Calculated properties

aluminum monotelluride (space group P6_3/mmc, #194), electron carriers / HSE06 + spin-orbit coupling / thermopower S with 1e+18 carriers/cm³ at 900 K -686 uV/K / thermopower S with 1e+19 carriers/cm³ at 900 K -488 uV/K / thermopower S with 1e+20 carriers/cm³ at 900 K -292 uV/K / thermopower S with 1e+21 carriers/cm³ at 900 K -115 uV/K